{"compound": "RbSrPO4", "space_group": "Pnma", "method": "r2SCAN shifted to the HSE06 gap", "optical absorption edge at 1 μm⁻¹ (direct transitions only) [eV]": 7.74, "computed excess of the optical onset over the energy gap [eV]": 0.70, "optical absorption edge at 10 μm⁻¹ (direct transitions only) [eV]": 8.44, "α_dir(589 nm) [per μm]": 0.00, "theoretical maximum power conversion efficiency of a 0.5 μm thick solar cell from direct absorption [%]": 0.0}